* Co$_2$CrTe$_6$ [R3, rhombohedral]: r2SCAN E above hull 140 meV/atom, cohesive energy per atom 3.05 eV atom⁻¹, density of states at the Fermi level 0.62 per eV per atom, Sommerfeld constant without mass enhancement 13.23 mJ/(mol K²), D$_{calc}$ 7.40 g/cm³, formation enthalpy with spin-orbit coupling -0.101 eV atom⁻¹
* LaAlSi [I41md]: PBEsol standard entropy at 298.15 K 85.92 J/(mol K)
* amorphous Hf$_{0.87}$Si$_{0.13}$O$_{1.8}$N$_{0.14}$: r2SCAN+rVV10 (remark: a learned potential made the glass) vibrational entropy at 300 K 2.35 k_B per atom, zero-point energy per atom 72.3 meV/atom
* MgNi$_2$As$_2$ [C2/m, monoclinic]: r2SCAN E above hull 121 meV/atom, cohesive energy per atom 3.69 eV atom⁻¹, density of states at the Fermi level 0.42 per eV per atom, Sommerfeld constant without mass enhancement 5.00 mJ/(mol K²), D$_{calc}$ 6.30 g/cm³
* delafossite CuRhO$_2$ [R-3m, rhombohedral], element: Cu: r2SCAN, harmonic upper edge divided by lower edge of the lowest-frequency gap in the r2SCAN phonon spectrum (set to 1 without a gap) 1.23, ZPVE (r²SCAN) 69.1 meV/atom, r2SCAN vibrational entropy at 298 K 79.2 J/(mol K), centroid of the Cu-projected phonon DOS calculated with r2SCAN 165 cm⁻¹, average force constant of the Cu atoms from the r2SCAN meta-GGA 174 N/m, RMS displacement of Cu along one axis at 0 K (r2SCAN) 0.0485 Å
* ZrFeAl$_5$ [P4/mmm, tetragonal]: r2SCAN E above hull 21 meV/atom, cohesive energy per atom 4.44 eV atom⁻¹, density of states at the Fermi level 0.41 per eV per atom, Sommerfeld constant without mass enhancement 6.72 mJ/(mol K²), D$_{calc}$ 4.13 g/cm³
* Mn2Ir5SnB2 [P4/mbm]: r2SCAN E above hull 23 meV/atom, cohesive energy per atom 6.13 eV atom⁻¹, density of states at the Fermi level 0.17 per eV per atom, Sommerfeld constant without mass enhancement 4.0 mJ/(mol K²), D$_{calc}$ 14.82 g/cm³, formation enthalpy with spin-orbit coupling -0.332 eV atom⁻¹
* Ba2PtAu [Fm-3m]: r2SCAN E above hull 43 meV/atom, cohesive energy per atom 4.09 eV atom⁻¹, density of states at the Fermi level 0.47 per eV per atom, Sommerfeld constant without mass enhancement 4.40 mJ/(mol K²), D$_{calc}$ 9.35 g/cm³, formation enthalpy with spin-orbit coupling -0.750 eV atom⁻¹